Simulation summary

Q: What does r2SCAN give for CaSc2Rh3 (P4/mmm)?
A: The elastic constant (C11) is 197 GPa, the elastic constant (C12) is 75.3 GPa, the elastic constant (C13) is 75.1 GPa, the elastic constant (C33) is 181 GPa, the elastic constant (C44) is 44.2 GPa and the elastic constant (C66) is 46.2 GPa.

Q: What does r2SCAN give for SrMg9Al3 (C2/m)?
A: The elastic constant (C46) is 0.3 GPa.

Q: What does r2SCAN+U give for Y2BiFeO7 (Imma)?
A: The elastic constant (C11) is 310 GPa, the elastic constant (C12) is 124 GPa, the elastic constant (C13) is 112 GPa, the elastic constant (C22) is 271 GPa, the elastic constant (C23) is 97.7 GPa and the elastic constant (C33) is 301 GPa.

Q: What does r2SCAN give for VPd3Pt4 (C2/m)?
A: The elastic constant (C46) is -5.0 GPa.

Task: estimate the r2SCAN result for CoPt5 (C2/m).
Answer: elastic constant (C11) 336 GPa, elastic constant (C12) 195 GPa, elastic constant (C13) 204 GPa, elastic constant (C22) 399 GPa, elastic constant (C23) 161 GPa and elastic constant (C33) 393 GPa

Task: estimate the r2SCAN result for Eu6TeO12 (R-3).
Answer: elastic constant (C15) -1.2 GPa

Q: What does r2SCAN+rVV10 give for CuScSb2S5 (Cmc2_1)?
A: The elastic constant (C11) is 118 GPa, the elastic constant (C12) is 17.5 GPa, the elastic constant (C13) is 32.2 GPa, the elastic constant (C22) is 29.1 GPa, the elastic constant (C23) is 18.7 GPa and the elastic constant (C33) is 66.5 GPa.

Task: estimate the r2SCAN result for ZrCu2Ag (Fm-3m).
Answer: elastic constant (C11) 163 GPa, elastic constant (C12) 124 GPa and elastic constant (C44) 66.2 GPa

Q: What does r2SCAN give for YAgW2O8 (P2/c)?
A: The elastic constant (C44) is 26.1 GPa, the elastic constant (C55) is 43.7 GPa, the elastic constant (C66) is 46.9 GPa, the elastic constant (C15) is -7.2 GPa, the elastic constant (C25) is 33.4 GPa and the elastic constant (C35) is 14.0 GPa.

Task: estimate the r2SCAN result for Zr2Ni6Zn (C2/m).
Answer: elastic constant (C11) 305 GPa, elastic constant (C12) 130 GPa, elastic constant (C13) 116 GPa, elastic constant (C22) 304 GPa, elastic constant (C23) 117 GPa and elastic constant (C33) 316 GPa

Task: estimate the r2SCAN+rVV10 result for La3SnTe2 (C2/c).
Answer: elastic constant (C46) 22.1 GPa

Task: estimate the r2SCAN result for Sr3BiO6 (P2_1/c).
Answer: elastic constant (C44) 38.4 GPa, elastic constant (C55) 28.0 GPa, elastic constant (C66) 42.2 GPa, elastic constant (C15) 8.3 GPa, elastic constant (C25) -10.2 GPa and elastic constant (C35) 4.4 GPa

Q: What does r2SCAN give for Li3Zr4F19 (P-1)?
A: The elastic constant (C11) is 65.7 GPa, the elastic constant (C12) is 14.0 GPa, the elastic constant (C13) is 25.4 GPa, the elastic constant (C22) is 61.3 GPa, the elastic constant (C23) is 30.7 GPa and the elastic constant (C33) is 87.3 GPa.

Task: estimate the r2SCAN result for Ca3Ru4Ga4 (I-43m).
Answer: elastic constant (C11) 150 GPa, elastic constant (C12) 72.5 GPa and elastic constant (C44) 45.0 GPa

Task: estimate the r2SCAN result for MgFeRh4Zn2 (P4/mmm).
Answer: elastic constant (C11) 311 GPa, elastic constant (C12) 91.3 GPa, elastic constant (C13) 140 GPa, elastic constant (C33) 250 GPa, elastic constant (C44) 108 GPa and elastic constant (C66) 55.4 GPa

Task: estimate the r2SCAN result for Zr2PdAs2 (P6_3/mmc).
Answer: elastic constant (C11) 228 GPa, elastic constant (C12) 149 GPa, elastic constant (C13) 97.0 GPa, elastic constant (C33) 163 GPa and elastic constant (C44) 71.8 GPa

Q: What does r2SCAN give for Ca2AgGa (Amm2)?
A: The elastic constant (C44) is 15.2 GPa, the elastic constant (C55) is 17.8 GPa and the elastic constant (C66) is 25.3 GPa.

Q: What does r2SCAN give for Ca2RuSn3 (P6_3/mmc)?
A: The elastic constant (C11) is 115 GPa, the elastic constant (C12) is 55.1 GPa, the elastic constant (C13) is 40.2 GPa, the elastic constant (C33) is 168 GPa and the elastic constant (C44) is 54.4 GPa.

Q: What does r2SCAN+rVV10 give for C11H16NO5P (P2_1)?
A: The elastic constant (C44) is 10.6 GPa, the elastic constant (C55) is 5.1 GPa, the elastic constant (C66) is 15.0 GPa, the elastic constant (C15) is -0.3 GPa, the elastic constant (C25) is 0.5 GPa and the elastic constant (C35) is 3.5 GPa.

Q: What does r2SCAN+rVV10 give for AcSCl (P21/c)?
A: The elastic constant (C46) is -2.6 GPa.

Task: estimate the r2SCAN result for YTi2Co2 (I4/mmm).
Answer: elastic constant (C11) 170 GPa, elastic constant (C12) 123 GPa, elastic constant (C13) 98.9 GPa, elastic constant (C33) 178 GPa, elastic constant (C44) 38.8 GPa and elastic constant (C66) 70.9 GPa

Task: estimate the r2SCAN+U result for orthorhombic β-sodium vanadyl phosphate.
Answer: elastic constant (C11) 103 GPa, elastic constant (C12) 57.1 GPa, elastic constant (C13) 77.4 GPa, elastic constant (C22) 270 GPa, elastic constant (C23) 72.4 GPa and elastic constant (C33) 173 GPa

Task: estimate the r2SCAN result for Sc6SbAs3P2 (C2/m).
Answer: elastic constant (C11) 192 GPa, elastic constant (C12) 37.5 GPa, elastic constant (C13) 40.6 GPa, elastic constant (C22) 162 GPa, elastic constant (C23) 71.1 GPa and elastic constant (C33) 160 GPa

Q: What does r2SCAN give for SrZnV2O7 (P2_1/c)?
A: The elastic constant (C11) is 104 GPa, the elastic constant (C12) is 47.9 GPa, the elastic constant (C13) is 64.4 GPa, the elastic constant (C22) is 177 GPa, the elastic constant (C23) is 68.0 GPa and the elastic constant (C33) is 147 GPa.

Q: What does r2SCAN give for La3Au4Al4 (Immm)?
A: The elastic constant (C44) is 30.6 GPa, the elastic constant (C55) is 33.1 GPa and the elastic constant (C66) is 25.8 GPa.

Task: estimate the r2SCAN result for Sc5RuPt4 (P4/mmm).
Answer: elastic constant (C11) 215 GPa, elastic constant (C12) 113 GPa, elastic constant (C13) 131 GPa, elastic constant (C33) 192 GPa, elastic constant (C44) 59.5 GPa and elastic constant (C66) 59.4 GPa

Q: What does r2SCAN give for Lu11Y5O24 (P1)?
A: The elastic constant (C11) is 264 GPa, the elastic constant (C12) is 106 GPa, the elastic constant (C13) is 105 GPa, the elastic constant (C22) is 258 GPa, the elastic constant (C23) is 111 GPa and the elastic constant (C33) is 259 GPa.

Q: What does r2SCAN give for Ca3Zn2Si4 (C2/m)?
A: The elastic constant (C44) is 56.8 GPa, the elastic constant (C55) is 55.6 GPa, the elastic constant (C66) is 51.0 GPa, the elastic constant (C15) is -16.7 GPa, the elastic constant (C25) is -12.1 GPa and the elastic constant (C35) is -25.0 GPa.

Task: estimate the r2SCAN result for Y3Rh2Ir7 (R-3m).
Answer: elastic constant (C11) 353 GPa, elastic constant (C12) 178 GPa, elastic constant (C13) 137 GPa, elastic constant (C33) 381 GPa, elastic constant (C44) 49.9 GPa and elastic constant (C14) 18.9 GPa

Task: estimate the r2SCAN result for Y6C2Se2S (C2/m).
Answer: elastic constant (C46) 14.5 GPa

Q: What does r2SCAN give for Ca2PtSn (P21/m)?
A: The elastic constant (C11) is 85.1 GPa, the elastic constant (C12) is 50.5 GPa, the elastic constant (C13) is 35.1 GPa, the elastic constant (C22) is 74.9 GPa, the elastic constant (C23) is 26.2 GPa and the elastic constant (C33) is 55.2 GPa.

Q: What does r2SCAN+rVV10 give for Ba4SbAsO (Cmcm)?
A: The elastic constant (C44) is 15.4 GPa, the elastic constant (C55) is 30.4 GPa and the elastic constant (C66) is 19.7 GPa.